crystal	space group	system	measured	theory	result
rhombohedral sodium niobate	R3c, rhombohedral	-	-	r2SCAN	rigidity modulus 53 GPa; modulus of elasticity 138 GPa
tetragonal rutile tin dioxide	-	-3% biaxial strain in the (001) plane, other dimensions held	unstrained SnO2 (rutile, P42/mnm): band gap 3.7 eV	PBEsol+D3	computed direct gap E_g,dir 1.006 eV
SrAu5	P6/mmm	+0.75% uniaxial strain along [0001]	-	LDA	frequency of the lowest Γ-point optical mode (negative values denote imaginary frequencies) 43.92 1/cm
trigonal GeNbAsO6	P312, trigonal	-	-	SCAN	heat of formation -1.75 eV/atom